tetragonal CaIr₄Si₂ (space group No. 136) / r2SCAN meta-GGA / resistivity–mean free path product along the worst axis: 25.4 ×10⁻¹⁶ Ω m²